Computed values

formula & symmetry & method & remark & result & experiment \\
\hline
rhombohedral SrNb$_2$O$_3$(PO$_4$)$_2$ & R-3m, No. 166 & r2SCAN & - & energy above hull 32 meV/atom; cohesive energy 6.11 eV/atom; density 3.81 g/cm³ & - \\
monoclinic Mn$_3$In$_2$Cl$_8$ & C2/m, No. 12 & r2SCAN+U+rVV10 & - & energy above hull 38 meV/atom; density 3.17 g/cm³ & - \\
monoclinic KH$_3$PO$_3$F & P2$_1$/c, No. 14 & r2SCAN & - & energy above hull 14 meV/atom; cohesive energy 4.06 eV/atom; density 2.09 g/cm³ & - \\
monoclinic PmTb$_3$S$_6$ & P2$_1$/m, No. 11 & r2SCAN & 4f levels left out & energy above hull 0.0 meV/atom; density 5.67 g/cm³ & - \\
K3Ce2PrS6 & C2/m & r2SCAN+rVV10 & 4f levels left out & energy above hull 0.0 meV/atom; density 3.62 g/cm³; net moment without the 4f moments of Pr 2 μB per formula unit & - \\
orthorhombic magnesium ferrite & Cmcm, No. 63 & r2SCAN+U & - & energy above hull 100 meV/atom; density 4.86 g/cm³ & MgFe2O4 (magnesioferrite, Fd-3m): density 4.51 g/cm³ (X-ray density, X-ray cell) \\
monoclinic Ag$_2$Sn$_3$I$_8$ & C2/m, No. 12 & r2SCAN+rVV10 & - & energy above hull 20 meV/atom; cohesive energy 2.61 eV/atom; density 5.26 g/cm³; formation energy with spin-orbit coupling -0.406 eV/atom & - \\
Li2BiPuO6 & R-3 & r2SCAN+U & - & energy above hull 85 meV/atom; density 7.24 g/cm³ & - \\
SrCu2Se2 & Fddd & r2SCAN & - & energy above hull 106 meV/atom; cohesive energy 3.87 eV/atom; density 5.76 g/cm³ & - \\
orthorhombic ytterbium(II) bromide & Pbcn, No. 60 & r2SCAN+rVV10 & - & energy above hull 15 meV/atom; cohesive energy 3.90 eV/atom; density 5.81 g/cm³; formation energy with spin-orbit coupling -2.121 eV/atom & - \\
K2PmHoTe4 & P2/m & r2SCAN+rVV10 & 4f levels left out & energy above hull 3 meV/atom; density 5.26 g/cm³; formation energy with spin-orbit coupling -1.644 eV/atom & - \\
RbCuThTe3 & Cmcm & r2SCAN+rVV10 & - & energy above hull 0.0 meV/atom; cohesive energy 4.30 eV/atom; density 6.21 g/cm³; formation energy with spin-orbit coupling -1.156 eV/atom & - \\
UAg₂Ca₂Se₆ & No. 12 & r2SCAN+rVV10 & - & energy above hull 101 meV/atom; cohesive energy 4.22 eV/atom; density 5.71 g/cm³; formation energy with spin-orbit coupling -1.240 eV/atom & - \\
Sm3MnAlS7 & P63 & r2SCAN & 4f levels left out & energy above hull 0.0 meV/atom; density 4.86 g/cm³; net moment without 4f moments 0.00 μB per formula unit & - \\
RbPtPaS3 & Cmcm & r2SCAN+rVV10 & - & energy above hull 10 meV/atom; cohesive energy 5.35 eV/atom; density 6.97 g/cm³; formation energy with spin-orbit coupling -1.503 eV/atom & - \\
monoclinic Y$_2$I$_2$Cl & C2/m, No. 12 & r2SCAN+rVV10 & - & energy above hull 41 meV/atom; cohesive energy 4.18 eV/atom; density 4.55 g/cm³; formation energy with spin-orbit coupling -1.592 eV/atom & - \\
tetragonal AgCuAl$_2$Te$_4$ & I-4, No. 82 & r2SCAN+rVV10 & - & energy above hull 7 meV/atom; cohesive energy 3.49 eV/atom; density 5.34 g/cm³; formation energy with spin-orbit coupling -0.381 eV/atom & - \\
tetragonal CaAgF$_4$ & I4$_1$/a, No. 88 & r2SCAN & - & energy above hull 86 meV/atom; cohesive energy 4.12 eV/atom; density 4.57 g/cm³ & - \\
orthorhombic RbHg$_2$AlSe$_4$ & I222, No. 23 & r2SCAN+rVV10 & - & energy above hull 23 meV/atom; cohesive energy 2.89 eV/atom; density 5.82 g/cm³; formation energy with spin-orbit coupling -0.786 eV/atom & - \\
trigonal LiPaPd$_2$As$_2$ & P-3m1, No. 164 & r2SCAN & - & energy above hull 0.0 meV/atom; cohesive energy 4.53 eV/atom; density 9.63 g/cm³; formation energy with spin-orbit coupling -0.884 eV/atom & - \\
orthorhombic Na$_2$GaMoF$_8$ & Cmmm, No. 65 & r2SCAN+U & - & energy above hull 25 meV/atom; density 3.81 g/cm³ & - \\
Rb2Ga4O7 & P-31m & r2SCAN & - & energy above hull 30 meV/atom; cohesive energy 4.54 eV/atom; density 5.82 g/cm³ & - \\
monoclinic As$_2$P & Cm, No. 8 & r2SCAN+rVV10 & - & energy above hull 41 meV/atom; cohesive energy 3.18 eV/atom; density 4.36 g/cm³ & - \\
ULiNa₂S₄ & No. 10 & r2SCAN & - & energy above hull 20 meV/atom; cohesive energy 4.20 eV/atom; density 4.06 g/cm³; formation energy with spin-orbit coupling -1.588 eV/atom & - \\